Computed values

1. B3 BeS: GGA-PBEsol unit cell volume 113.2 Å³, number of formula units Z 4
2. Sc2SbS in Pnma: r²SCAN unit cell volume (Z = 4) 353.3 Å³
3. SnHfSe2Te2 in Pm: rev-vdW-DF2 unit cell volume (Z = 2) 351.6 Å³, volume per atom 29.30 Å³
4. MgPSe3 in R-3: PET-OMat-S+D3(BJ) (machine-learned potential) unit cell volume (hexagonal axes, 30 atoms) 694.8 Å³
5. Bi3Tl3Au2Ni in P-62m: GGA-PBEsol unit cell volume (9 atoms) 215.4 Å³
6. AlIn4Sb4As in I-4m2: MACE-MPA-0 (machine-learned potential) unit cell volume 668.9 Å³, number of formula units Z 2
7. SrCs2F4 in Cmce: GGA-PBEsol unit cell volume 656.0 Å³, number of atoms in the cell 28, volume per atom 23.43 Å³
8. Sb2Fe2P3Cl3 in Pmm2: GGA-PBEsol unit cell volume 196.7 Å³, number of formula units Z 1
9. Hf2InKO6 in P4/mmm: GGA-PBEsol unit cell volume (Z = 1) 134.5 Å³
10. rock-salt HgTe in Fm-3m: GGA-PBEsol unit cell volume 217.1 Å³, number of formula units Z 4, volume per atom 27.14 Å³
11. MoTaS3Se in P3m1: PBE+D3(BJ) unit cell volume 111.9 Å³, number of formula units Z 1, volume per atom 18.65 Å³
12. MoCuO4 in P21/c: r2SCAN+U unit cell volume 682.6 Å³, number of formula units Z 8
13. KYbP2O7·2H2O in P21/c: r²SCAN unit cell volume 797.6 Å³, number of atoms in the cell 68, volume per atom 11.73 Å³
14. NbTl2Se2 in R3m: r2SCAN+rVV10 unit cell volume (hexagonal axes, Z = 3) 363.9 Å³, volume per atom 24.26 Å³
15. GeSi4C5 in Cm: PET-OMat-S (machine-learned potential) unit cell volume 229.0 Å³, number of formula units Z 2
16. rock-salt SnTe in Fm-3m: SG4 unit cell volume (Z = 4) 245.0 Å³